DFT results

Crystal & Space group & Theory & Result \\
\hline
AcCoGeH & P4/nmm & r²SCAN & field gradient Vzz (Ac) -3.00 ×10²¹ V/m²; field gradient's asymmetry (Ac) 0.22; field gradient Vzz (Co) -2.62 ×10²¹ V/m²; field gradient's asymmetry (Co) 0.91; quadrupole coupling size (Co) 26.6 MHz; highest NQR line (Co) 5.19 MHz \\
Zr$_{2}$Cu & C2/m & r²SCAN & field gradient Vzz (Cu) 5.57 ×10²¹ V/m²; field gradient's asymmetry (Cu) 0.34; quadrupole coupling size (Cu) 29.6 MHz; highest NQR line (Cu) 15.1 MHz \\
ZrTiPt6 & P4/mmm & r²SCAN & field gradient Vzz (Zr) 0.34 ×10²¹ V/m²; field gradient's asymmetry (Zr) 0.00; quadrupole coupling size (Zr) 1.45 MHz; highest NQR line (Zr) 0.435 MHz; field gradient Vzz (Ti) -0.19 ×10²¹ V/m²; field gradient's asymmetry (Ti) 0.00 \\
MnInO$_{3}$ & P6$_{3}$/mmc & r2SCAN+U & field gradient Vzz (Mn) 6.34 ×10²¹ V/m²; field gradient's asymmetry (Mn) 0.04; quadrupole coupling size (Mn) 50.6 MHz; highest NQR line (Mn) 15.2 MHz; field gradient Vzz (In) 10.2 ×10²¹ V/m²; field gradient's asymmetry (In) 0.06 \\
Ti4Cu3Zn2 & C2/m & r²SCAN & field gradient Vzz (Zn) -3.21 ×10²¹ V/m²; field gradient's asymmetry (Zn) 0.26; quadrupole coupling size (Zn) 9.47 MHz; highest NQR line (Zn) 2.80 MHz \\
Na$_{3}$TlAs$_{2}$ & Ibam & r2SCAN+rVV10 & field gradient Vzz (Tl) -83.7 ×10²¹ V/m²; field gradient's asymmetry (Tl) 0.02; field gradient Vzz (As) 25.6 ×10²¹ V/m²; field gradient's asymmetry (As) 0.00; quadrupole coupling size (As) 193 MHz; highest NQR line (As) 96.3 MHz \\
NiCu2Al3 & Cmmm & r²SCAN & field gradient Vzz (Ni) 0.90 ×10²¹ V/m²; field gradient's asymmetry (Ni) 0.49; quadrupole coupling size (Ni) 3.51 MHz; highest NQR line (Ni) 1.82 MHz; field gradient Vzz (Cu) -1.41 ×10²¹ V/m²; field gradient's asymmetry (Cu) 0.68 \\
Na2GeOS2 & Cmc21 & r²SCAN & field gradient Vzz (Na) -1.07 ×10²¹ V/m²; field gradient's asymmetry (Na) 0.63; quadrupole coupling size (Na) 2.69 MHz; highest NQR line (Na) 1.43 MHz; field gradient Vzz (Ge) -9.60 ×10²¹ V/m²; field gradient's asymmetry (Ge) 0.37 \\
Ti$_{5}$CO$_{2}$N$_{2}$ & R-3m & r²SCAN & field gradient Vzz (N) 0.11 ×10²¹ V/m²; field gradient's asymmetry (N) 0.00; quadrupole coupling size (N) 0.053 MHz; highest NQR line (N) 0.040 MHz \\
Th$_{2}$Mn$_{2}$Ge$_{2}$C & C2/m & r²SCAN & field gradient Vzz (Th) -17.6 ×10²¹ V/m²; field gradient's asymmetry (Th) 0.50; quadrupole coupling size (Th) 1321 MHz; highest NQR line (Th) 379 MHz; field gradient Vzz (Mn) -5.06 ×10²¹ V/m²; field gradient's asymmetry (Mn) 0.03 \\
CsNaPaS$_{3}$ & P2$_{1}$/m & r2SCAN+rVV10 & field gradient Vzz (Cs) -15.3 ×10²¹ V/m²; field gradient's asymmetry (Cs) 0.03; quadrupole coupling size (Cs) 1.27 MHz; highest NQR line (Cs) 0.271 MHz; field gradient Vzz (Na) -0.97 ×10²¹ V/m²; field gradient's asymmetry (Na) 0.73 \\
Ba$_{3}$CuAu$_{2}$ & Pnma & r²SCAN & field gradient Vzz (Cu) 4.23 ×10²¹ V/m²; field gradient's asymmetry (Cu) 0.00; quadrupole coupling size (Cu) 22.5 MHz; highest NQR line (Cu) 11.2 MHz \\
CoNi$_{2}$CuN & P4/mmm & r²SCAN & field gradient Vzz (N) -0.73 ×10²¹ V/m²; field gradient's asymmetry (N) 0.00; quadrupole coupling size (N) 0.363 MHz; highest NQR line (N) 0.272 MHz \\
Ir$_{7}$Al & Fm-3m & r²SCAN & field gradient Vzz (Al) 0.00 ×10²¹ V/m² \\
La2Ni4IrSn3 & P-4m2 & r²SCAN & field gradient Vzz (La) -0.91 ×10²¹ V/m²; quadrupole coupling size (La) 4.51 MHz; highest NQR line (La) 0.965 MHz \\
Ni3Sn-type Ti$_{3}$In & - & r²SCAN & field gradient Vzz (Ti) -2.00 ×10²¹ V/m²; field gradient's asymmetry (Ti) 0.13; quadrupole coupling size (Ti) 11.9 MHz; highest NQR line (Ti) 2.55 MHz; field gradient Vzz (In) 1.32 ×10²¹ V/m²; field gradient's asymmetry (In) 0.00 \\
RhZn$_{3}$ & Pmmn & r²SCAN & field gradient Vzz (Rh) -1.23 ×10²¹ V/m²; field gradient's asymmetry (Rh) 0.98 \\
La$_{4}$NiPt$_{3}$ & Pmm2 & r²SCAN & field gradient Vzz (Ni) 2.35 ×10²¹ V/m²; field gradient's asymmetry (Ni) 0.67; quadrupole coupling size (Ni) 9.20 MHz; highest NQR line (Ni) 4.94 MHz \\
Ba4OS3 & Pmm2 & r2SCAN+rVV10 & field gradient Vzz (O) -1.11 ×10²¹ V/m²; field gradient's asymmetry (O) 0.50; quadrupole coupling size (O) 0.684 MHz; highest NQR line (O) 0.197 MHz \\
Ba2PtIn & Cm & r2SCAN+rVV10 & field gradient Vzz (In) 14.8 ×10²¹ V/m²; field gradient's asymmetry (In) 0.94; quadrupole coupling size (In) 276 MHz; highest NQR line (In) 42.6 MHz \\
Ag$_{2}$Ga$_{2}$Bi & I4/mmm & r²SCAN & field gradient Vzz (Ag) -4.28 ×10²¹ V/m²; field gradient's asymmetry (Ag) 0.00; field gradient Vzz (Ga) 1.47 ×10²¹ V/m²; field gradient's asymmetry (Ga) 0.00; quadrupole coupling size (Ga) 6.08 MHz; highest NQR line (Ga) 3.04 MHz \\
Sr$_{2}$AgAu$_{6}$Si & C2/m & r²SCAN & field gradient Vzz (Sr) 1.88 ×10²¹ V/m²; field gradient's asymmetry (Sr) 0.07; quadrupole coupling size (Sr) 13.8 MHz; highest NQR line (Sr) 2.31 MHz; field gradient Vzz (Ag) -11.6 ×10²¹ V/m²; field gradient's asymmetry (Ag) 0.15 \\
YMg7Ni5 & Imm2 & r²SCAN & field gradient Vzz (Y) -2.33 ×10²¹ V/m²; field gradient's asymmetry (Y) 0.71 \\
Nd$_{2}$ONCl & P3m1 & r²SCAN & field gradient Vzz (O) -0.42 ×10²¹ V/m²; field gradient's asymmetry (O) 0.00; quadrupole coupling size (O) 0.263 MHz; highest NQR line (O) 0.079 MHz; field gradient Vzz (N) -0.74 ×10²¹ V/m²; field gradient's asymmetry (N) 0.00 \\